Computed values

Gd$_2$RuOsP$_2$O$_2$ in P$\bar{4}$m2, no. 115 | r²SCAN | Gd 5d PDOS at E$_F$ (states/eV/Gd atom) 0.072 | Gd 4f PDOS at E$_F$ (states/eV/Gd atom) 0.008 | Ru 4d PDOS at E$_F$ (states/eV/Ru atom) 0.66 | Os 5d PDOS at E$_F$ (states/eV/Os atom) 0.56 | P 3p PDOS at E$_F$ (states/eV/P atom) 0.14 | O 2p PDOS at E$_F$ (states/eV/O atom) 0.019